When ZnPdCoHf in F-43m, #216 is calculated with r2SCAN meta-GGA, the perceptual lightness L* is 77, the a* value is -6, the CIE b* is 9 and the C* (CIELAB color) is 11.